Calculated properties

Compound; Symmetry; Case; Functional; Remark; Lower of the G0W0 driving forces for HER and OER on the most stable facet at pH 7 [eV]
Bi2TeO6; Cmce; (131) face; band alignment in G0W0 (on r2SCAN's bands); "about 1.6 eV more on a face of like energy; the crystal distorts in a learned potential"; -0.62